r2SCAN gives Dy9Sb5O5 (P4/n) a volume of the conventional unit cell of 852.3 Å³ and a number of atoms in the cell of 38.
r²SCAN+rVV10 predicts that monoclinic Ru$_{4}$H$_{3}$BC$_{12}$O$_{12}$ (No. 8) has a volume of the conventional unit cell of 921.0 Å³ and a number of formula units Z of 2.
r2SCAN predicts that rhombohedral TiW$_{2}$C$_{2}$ (No. 166) has a volume of the conventional unit cell (hexagonal axes, 15 atoms) of 171.8 Å³.
vdW-DF2 gives tetragonal TlGaSe$_{2}$ (No. 140) a volume of the conventional unit cell of 486.0 Å³ and a number of atoms in the cell of 16.
PBEsol gives Zn2SiO4-V (Imma) a volume of the conventional unit cell of 556.7 Å³, a number of atoms in the cell of 56 and a volume per atom of 9.941 Å³.
LAK predicts that alpha-CoI2 (P-3m1) has a volume of the conventional unit cell (Z = 1) of 100.5 Å³.
B3LYP gives orthorhombic BiO(IO$_{3}$) (No. 29) a volume of the conventional unit cell (24 atoms) of 391.0 Å³.
PBEsol gives orthorhombic TiTaCo$_{2}$Ni$_{4}$ (No. 25) a volume of the conventional unit cell (8 atoms) of 92.68 Å³ and a volume per atom of 11.59 Å³.
PBE predicts that monoclinic LiNiO$_{2}$ (No. 12) has a volume of the conventional unit cell (8 atoms) of 69.08 Å³.
LDA gives YCd (Pm-3m) a volume of the conventional unit cell (2 atoms) of 48.11 Å³.
MACE-MPA-0 (machine-learned potential) predicts that orthorhombic URe$_{2}$ has a volume of the conventional unit cell (Z = 8) of 435.3 Å³.
PBE gives eta-AuSn$_{4}$ (No. 68) a volume of the conventional unit cell (20 atoms) of 526.7 Å³.
PET-OMAD-S (machine-learned potential) gives InAlS3 (R32) a volume of the conventional unit cell (hexagonal axes, 30 atoms) of 584.0 Å³.
r2SCAN gives Na2MgSiO4 (C2221) a volume of the conventional unit cell of 407.5 Å³, a number of formula units Z of 4 and a volume per atom of 12.73 Å³.
PBEsol gives monoclinic Mg$_{2}$CdZnO$_{4}$ (No. 8) a volume of the conventional unit cell of 205.7 Å³ and a number of formula units Z of 2.
PBEsol predicts that CaAl2ZrO6 (R32) has a volume of the conventional unit cell (hexagonal axes, Z = 3) of 293.8 Å³.
MACE-MPA-0 (machine-learned potential) predicts that monoclinic ZrMo$_{2}$N$_{3}$ (No. 12) has a volume of the conventional unit cell of 269.2 Å³, a number of atoms in the cell of 24 and a volume per atom of 11.22 Å³.
PBEsol predicts that triclinic LuSeO$_{3}$F (No. 2) has a volume of the conventional unit cell (12 atoms) of 186.1 Å³.
r2SCAN predicts that monoclinic La$_{2}$HfO$_{5}$ (No. 15) has a volume of the conventional unit cell (32 atoms) of 487.1 Å³.
r²SCAN+D3(BJ) predicts that Sb2SnTe5 (P1) has a volume of the conventional unit cell of 310.4 Å³ and a number of atoms in the cell of 8.
r2SCAN predicts that trigonal Hf$_{11}$Ge$_{2}$N$_{10}$ (No. 164) has a volume of the conventional unit cell of 293.7 Å³ and a number of formula units Z of 1.
r²SCAN+rVV10 gives tetragonal Zr$_{2}$CoNiPb$_{2}$ (No. 115) a volume of the conventional unit cell of 118.8 Å³ and a number of formula units Z of 1.
PBEsol gives monoclinic LiSbO$_{2}$ (No. 15) a volume of the conventional unit cell (Z = 4) of 241.8 Å³.
PBEsol gives trigonal BaRhBiO$_{6}$ (No. 149) a volume of the conventional unit cell of 144.4 Å³ and a number of atoms in the cell of 9.
r2SCAN gives orthorhombic Co$_{3}$FeO$_{8}$ (No. 71) a volume of the conventional unit cell of 206.2 Å³ and a number of formula units Z of 2.
optB88-vdW gives GeSnN2 (R-3m) a volume of the conventional unit cell (hexagonal axes, 12 atoms) of 164.0 Å³.
r2SCAN gives CuInPbTe3Se (P1) a volume of the conventional unit cell of 228.0 Å³ and a number of atoms in the cell of 7.
r2SCAN predicts that tetragonal Er$_{2}$LuC$_{2}$ (No. 141) has a volume of the conventional unit cell of 1554 Å³ and a number of atoms in the cell of 80.
MACE-MPA-0 (machine-learned potential) gives TiIr4Cu (F-43m) a volume of the conventional unit cell of 375.9 Å³ and a number of atoms in the cell of 24.
r2SCAN predicts that AcThFe4Ge4 (C2/m) has a volume of the conventional unit cell of 373.8 Å³ and a number of formula units Z of 2.
PET-OMAD-S (machine-learned potential) predicts that hexagonal WS$_{3}$ (No. 191) has a volume of the conventional unit cell (Z = 3) of 323.9 Å³.
MACE-MPA-0 (machine-learned potential) gives B2 TiAu (Pm-3m) a volume of the conventional unit cell of 34.97 Å³, a number of atoms in the cell of 2 and a volume per atom of 17.49 Å³.